First-principles data

We ran r2SCAN on a (001) slab of orthorhombic dimolybdenum carbide (Mo-terminated, with C beneath) and found that its specific surface energy is 3.35 J m-2. When an Al_{Si} center in sodium silicide (NaSi) (C2/c) (frac. coords [0.1, 0.46, 0.86], Wyckoff symbol 8f) is calculated with r²SCAN with HSE06 band edges (remark: further charges may be stable), the no. of unpaired electrons for defect charge +1 is 0.00, the no. of unpaired electrons for defect charge 0 is 1 and the no. of unpaired electrons for defect charge -1 is 0.00.